In2CuNaSe4 [I-42m] was studied in MACE-MPA-0 (machine-learned potential), where its lowest optical phonon at the zone centre (negative if imaginary) equals 45.01 cm⁻¹.
Within MACE-MPA-0 (machine-learned potential), NiPd8Fe2 [C2/m] is found to have a lowest optical phonon at the zone centre (negative if imaginary) of 79.74 cm⁻¹.
Within PBEsol, SnSi13 [R3m] is found to have a lowest optical phonon at the zone centre (negative if imaginary) of 46.85 cm⁻¹, a mean lattice thermal conductivity at 300 K of 38.02 W/(m K), a lattice thermal conductivity across the c axis at 300 K of 48.73 W/(m K) and a mean lattice thermal conductivity at 300 K with a single isotope of each element of 40.34 W/(m K).
Within PET-OMat-S (machine-learned potential), NbSnGe2 [Pmc21] is found to have a lowest optical phonon at the zone centre (negative if imaginary) of 55.30 cm⁻¹.
Within r2SCAN, rock-salt GaTe [Fm-3m] (-3% uniaxial strain along [111], other dimensions held) is found to have a lowest optical phonon at the zone centre (negative if imaginary) of 80.75 cm⁻¹.
Within PBEsol, MoWV2 [Fm-3m] (1.5 GPa) is found to have a lowest optical phonon at the zone centre (negative if imaginary) of 197.5 cm⁻¹.
Ga3NPAs [Imm2] (same cell size and shape as Al3NPAs) was studied in PBEsol, where its lowest optical phonon at the zone centre (negative if imaginary) equals 68.53 cm⁻¹.
Within PBEsol, SnZnAu2S3Se [P1] is found to have a lowest optical phonon at the zone centre (negative if imaginary) of 28.02 cm⁻¹.
Within PET-OMat-S (machine-learned potential), ZnCo2Nb [Fm-3m] ((001) biaxial strain, ε = +2.4%) is found to have a lowest optical phonon at the zone centre (negative if imaginary) of 185.0 cm⁻¹.
Within r2SCAN, tetragonal HfSrO3 [I4/mcm] is found to have a lowest optical phonon at the zone centre (negative if imaginary) of -75.20 cm⁻¹, a mean electronic relative permittivity of 4.084, a long-wavelength refractive index (mean over directions) of 2.021 and a birefringence (extraordinary less ordinary index) of 0.027.
Within PET-MAD-S 1.6 (machine-learned potential), GaAlZn2Ag2Te6 [P1] (1.5 GPa) is found to have a lowest optical phonon at the zone centre (negative if imaginary) of 31.18 cm⁻¹.
Within PBEsol, Zn2Hg2MgTe5 [I-4m2] is found to have a lowest optical phonon at the zone centre (negative if imaginary) of 19.46 cm⁻¹.